{"formula": "In2Al2NP3", "sg": "Pmm2", "case": "-3% uniaxial strain along [010]", "xc": "r²SCAN+SOC", "E(ε) − E(0) [meV/atom]": 8.236, "σ (uniaxial, tension positive) [GPa]": -4.473}
{"formula": "Cs2Cu2ZrTe4", "sg": "C222", "case": "-1.5% biaxial strain in the (001) plane", "xc": "DFT (PBEsol)", "E(ε) − E(0) [meV/atom]": 2.876, "average in-plane stress (tensile positive) [GPa]": -0.842}